First-principles data

crystal, space group, method, result
N3O2Zr8, "R-3m, No. 166", DFT-r2SCAN, "unit cell volume (hexagonal axes, 39 atoms) 579.5 Å³; volume per atom 14.86 Å³"
Bi2CrSe6Tl3, "C2/m, No. 12", r2SCAN+rVV10, unit cell volume (24 atoms) 655.9 Å³; volume per atom 27.33 Å³
AgRu, "Pm-3m, No. 221", mBEEF, unit cell volume 30.11 Å³; number of atoms in the cell 2; volume per atom 15.05 Å³
TiOsTe, F-43m, MACE-MPA-0 (machine-learned potential), unit cell volume (Z = 4) 232.2 Å³
Al5FeHf, "P4/mmm, No. 123", BEEF-vdW, unit cell volume (7 atoms) 113.0 Å³
BiIn4, "P-3m1, No. 164", r2SCAN+rVV10, unit cell volume 136.1 Å³; number of formula units Z 1
LaNaSe2, "R-3m, No. 166", DFT-HSE06, unit cell volume (hexagonal axes) 343.0 Å³; number of atoms in the cell 12
Cu2HgS2Se2Sn, "C2, No. 5", r2SCAN+rVV10, unit cell volume 361.6 Å³; number of atoms in the cell 16
C2InN4Y, "Pbcn, No. 60", DFT-r2SCAN, unit cell volume (32 atoms) 536.6 Å³
calcite-type gallium orthoborate, "R-3c, No. 167", DFT-r2SCAN, unit cell volume (hexagonal axes) 258.4 Å³; number of atoms in the cell 30
Cl3GeNa, "R3c, No. 161", PET-MAD-S 1.6 (machine-learned potential), "unit cell volume (hexagonal axes, Z = 6) 904.8 Å³"
CdPtH6, R-3, DFT-PBEsol, unit cell volume (hexagonal axes) 214.2 Å³; number of formula units Z 3; volume per atom 8.925 Å³
KMn2O5, P-1, DFT-PBE, unit cell volume (Z = 2) 219.8 Å³; volume per atom 13.74 Å³
Li5Mn3O8, "F222, No. 22", r2SCAN+U, unit cell volume 535.7 Å³; number of formula units Z 4
CuNiRhZr, "Pmmm, No. 47", OFR2, unit cell volume (4 atoms) 55.40 Å³
Fr2Rb6SeTe3, "Fmm2, No. 42", DFT-r2SCAN, unit cell volume 2531 Å³; number of atoms in the cell 48
CNZr3, "R-3, No. 148", DFT-r2SCAN, "unit cell volume (hexagonal axes, Z = 6) 449.0 Å³; volume per atom 14.97 Å³"
potassium iododichloride, "C2/c, No. 15", SevenNet-l3i5 (machine-learned potential), unit cell volume (16 atoms) 639.9 Å³
C2PdRb2, "P-3m1, No. 164", DFT-PBE, unit cell volume (Z = 1) 136.2 Å³
LiO2Ti, "I41/amd, No. 141", CHGNet 0.3.0 (machine-learned potential), unit cell volume (16 atoms) 142.7 Å³; volume per atom 8.919 Å³
Al2LaPd2, "P4/nmm, No. 129", DFT-r2SCAN, unit cell volume 197.2 Å³; number of atoms in the cell 10
CuNi, "Pm-3m, No. 221", DFT-PBEsol, unit cell volume (2 atoms) 21.63 Å³
Li3GeTeSe2, P21/c, r2SCAN+rVV10, unit cell volume 648.5 Å³; number of formula units Z 4; volume per atom 23.16 Å³
lithium metaarsenite, "P21/m, No. 11", HSE06+D3, unit cell volume (Z = 2) 105.0 Å³